First-principles data

Formula, Space group, Method, Unit cell volume (8 atoms) [Å³]
ZrTaAlC, P63mc, BEEF-vdW, 125.9